First-principles data

Pb₃SSe₂ [#164] (-0.75% biaxial strain in the (0001) plane) was studied in PET-MAD-S 1.6 (machine-learned potential), where its energy difference ΔE with respect to the unstrained lattice equals 0.620 meV per atom and its average in-plane normal stress (+ tensile, − compressive) equals -0.466 GPa. Platinum at the titanium position (PtTi) in NiAs-type TiSe (1 in 18) was studied in r²SCAN, where its substitution energy equals 2.5 eV. Fe₁₇InO₂₄ [#44] was studied in r2SCAN+U, where its effective hole mass along the crystallographic c axis equals 3.1 m_e, its hole mass along the b-axis equals 17 m_e and its hole effective mass along [100] equals 20 m_e. Within r²SCAN, Li₆BeZrF₁₂ [#141] is found to have a principal EFG component Vzz at the Be site of -0.041 ×10²¹ V/m², a Be quadrupolar asymmetry parameter ηQ of 0.00, a magnitude of the Be quadrupole coupling constant of 0.053 MHz, a highest pure quadrupole resonance frequency of beryllium of 0.026 MHz, a principal EFG component Vzz at the Zr site of 1.76 ×10²¹ V/m² and a Zr quadrupolar asymmetry parameter ηQ of 0.00. The 119Sn Mössbauer spectrum of La2Rh2Sn [P4/mbm] was studied in r²SCAN, where its Sn isomer shift relative to CaSnO₃ or SnO₂ equals 1.92 mm/s, its tin quadrupole splitting Δ equals -0.48 mm/s, its principal EFG component Vzz at the Sn site equals 5.80 ×10²¹ V/m² and its Sn quadrupolar asymmetry parameter ηQ equals 0.00. Zn₂AsCl [#122] was studied in r2SCAN shifted to the HSE06 gap, where its zero-frequency electronic refractive index equals 2.42, its high-frequency dielectric constant equals 5.87, its index of refraction at 589 nm equals 2.64, its Δn (long-wavelength limit) equals 0.115, its birefringence at 589 nm equals 0.159 and its photon energy hν at the 1 per micron onset of direct absorption equals 2.42 eV. Within r²SCAN, Sc₂MgAl [#123] is found to have a hyperbolic spectral bandwidth Δ(ħω) of 0.00 eV and an interband ε2 averaged over 800–2500 nm of 39. Y10Ta4O25 [Pm] was studied in r2SCAN+SOC, where its r2SCAN+SOC band gap equals 3.81 eV. Mg₈TiHg₇ [#25] was studied in r²SCAN, where its shear modulus equals 21 GPa and its elastic modulus equals 56 GPa. CsNaAsH [#156] was studied in r2SCAN+SOC, where its valence-band spin splitting equals 0.00 meV, its spin splitting ΔCB equals 0.00 meV and its k-linear conduction-band spin-splitting coefficient equals 0.13 eV Å. SiO₂ [#148] was studied in r2SCAN+rVV10, where its magnetic moment per atom equals 0.0 Bohr magnetons per atom. Sm3AgSiS7 [P63] (at 600 K) was studied in r²SCAN, where its 50% thermal conductivity accumulation frequency equals 45 1/cm and its 90% thermal conductivity accumulation frequency equals 95 1/cm.